A neutral Ge vacancy (site 2 of 7) in SnGe7Si4 (space group P3m1) (36-atom cell) was studied in BLYP, where its net spin moment of the cell equals 0.021 μB and its largest spin moment on one atom equals 0.002 μB.

Within RPBE, a neutral Y monovacancy in rhombohedral LaYAl₂O₆ (space group R32, no. 155) (40-atom cell) is found to have a net spin moment of the cell of 2.995 μB and a largest spin moment on one atom of 0.321 μB.

Within vdW-DF-cx, Pb substituting for Bi in a sheet of BiSbS3 (1 in 4) (remark: doubtful: the moment doesn't fit the electron count, so bands are partly filled on this k-mesh) is found to have a net spin moment of the cell of 0.778 μB and a largest spin moment on one atom of 0.088 μB.

Within GGA-PBEsol, a neutral Ga monovacancy (site 2 of 2) in rhombohedral ScGa₂AlO₆ (space group R3, no. 146) (40-atom cell) is found to have a net spin moment of the cell of 2.999 μB and a largest spin moment on one atom of 0.294 μB.